Calculated properties

r²SCAN+rVV10 predicts that Na1 Rb1 S3 Zr1 in C2/c has an electron band mass of 1.70 m0. r²SCAN+rVV10 gives Ba1 Cl6 Na2 Pb1 in R3 an E above hull of 64 meV per atom, a cohesive energy (E_coh) of 3.69 eV atom⁻¹, a density of 3.55 g cm⁻³ and a formation energy E_f calculated with spin–orbit coupling (SOC) of -2.111 eV atom⁻¹. r²SCAN predicts that Ge1 K2 Mg3 P4 in C222 has a formation energy per atom of -0.63 eV atom⁻¹. r²SCAN predicts that YCo3Si2 in Imma has an interband imaginary permittivity ε″ at 3 eV of 11 and an interband imaginary permittivity ε″ at 5 eV of 9.7. r²SCAN+rVV10 gives Li6 Se6 U1 in R3̄m a formation energy per atom of -1.26 eV atom⁻¹. r²SCAN gives Ba₂SmNbO₆ (barium samarium niobate) in Fm3̄m a 2p orbital population per O atom (occupied states) of 5.0 and a normalized first moment of the occupied O 2p projected density of states about the VBM of -1.59 eV. r²SCAN gives Cu1 Pd2 Sn4 in R3̄m a density of 8.58 g cm⁻³, a signed distance to the hull of all other phases (positive above) of 26 meV per atom, a cohesive energy (E_coh) of 3.85 eV atom⁻¹ and a density of states at the Fermi energy of 0.38 per eV per atom. r²SCAN+rVV10 predicts that Ru2 Ta1 in I4/mmm has a bulk modulus of 285 GPa. PET-OMat-S (machine-learned potential) predicts that Cs1 Mg1 Na1 Pb1 in Ama2 has a cell volume per atom of 42.2 Å^3/atom. HSE predicts that MnRhAs2 in P-3m1 has a calculated band-gap energy of 0.00 eV. MACE-MPA-0 (machine-learned potential) predicts that Al2 Au5 Bi2 Co1 in P3m1 has a second-order elastic constant C44 of 7.19 GPa, an isotropic Poisson ratio (VRH) of 0.445, a longitudinal sound velocity v_l (polycrystalline) of 2.589 km/s, a transverse sound velocity v_t of the polycrystalline aggregate of 0.817 km/s and a Debye temperature Θ_D from the average sound velocity of 99.29 K. LC-ωPBE gives O11 Pr2 Te4 in C2/c (geometry: r2SCAN) (remark: 4f levels left out) a calculated band-gap energy of 9.83 eV. r²SCAN+U predicts that V₃O₇ (trivanadium heptoxide) in C2/c has an effective hole mass along a direction tilted 8° from the normal to the a–b plane of 10 m0 and a hole effective mass at 8 degrees from the crystallographic a direction of 40 m0. r²SCAN predicts that SrCu3Zr4O12 in Im-3 has a cell volume per atom of 11.9 Å^3/atom. r²SCAN predicts that KEuGeS4 in P21 has a formation energy per atom of -1.30 eV atom⁻¹. r²SCAN gives LiPa2UO8 in F222 an E above hull of 12 meV per atom, a cohesive energy (E_coh) of 7.12 eV atom⁻¹, a density of 9.20 g cm⁻³ and a formation energy E_f calculated with spin–orbit coupling (SOC) of -3.608 eV atom⁻¹. r²SCAN gives HoOF (holmium oxyfluoride) in R3̄m (for T = 600 K) a phonon thermal conductivity (κ_ph) of 3.4 W/(m·K), an isotopically pure lattice thermal conductivity of 3.4 W/(m·K), a κ_L at 100 nm grain size of 2.8 W/(m·K), a lattice thermal diffusivity of 1.1 mm²/s, a volumetric specific heat at constant volume of 3.08 MJ/(m³ K) and a heat-capacity-weighted anharmonic linewidth-to-frequency ratio in percent of 6.3. r²SCAN predicts that calcite LuBO3 in R-3c has an E above hull of 13 meV per atom, a cohesive energy (E_coh) of 7.13 eV atom⁻¹ and a density of 6.89 g cm⁻³. Experiment gives LuBO3 (phase not stated) a density of 6.9 g/cm³. r²SCAN+rVV10 with HSE06 band edges predicts that a tin substitutional on antimony (SnSb) in Rb1 Sb2 in C2/m (Wyckoff position 4i (0.1, 0, 0.61), at the chemical potential limit that most favours the defect) has an energy of formation for net charge 0 with the electron chemical potential at the VBM of 0.45 eV and an energy of formation for net charge -1 with the electron chemical potential at the VBM of 0.56 eV. r²SCAN gives Cu1 S8 Sc5 in F4̄3m a root-mean-square displacement of Cu along one axis at 0 K of 0.053 Å, a root-mean-square displacement of Sc along one axis at 0 K of 0.048 Å and a root-mean-square displacement of S along one axis at 0 K of 0.052 Å. r²SCAN predicts that Au1 Ba1 Sn3 (001) in I4mm (top layer a half layer of Ba, then Sn) has a WF of 2.77 eV. r²SCAN shifted to the HSE06 gap predicts that F6 Pb1 Pd1 Rb1 in Imma has a direct absorption onset at α = 1 μm⁻¹ of 3.21 eV, a calculated absorption threshold measured from the band-gap energy of 0.18 eV, a direct absorption onset at α = 10 μm⁻¹ of 3.24 eV, a direct absorption coefficient at 589 nm of 0.00 per μm and a limiting efficiency of a 0.5-micrometre-thick solar cell based on the direct absorption spectrum of 2.6 %. r²SCAN+U predicts that Mn1 O9 S3 in Cc has a cell volume per atom of 14.7 Å^3/atom. r²SCAN predicts that Cr5C2 in C2/c has a C-site V_zz of -0.67 ×10²¹ V/m² and an asymmetry parameter η of the C EFG tensor of 0.85.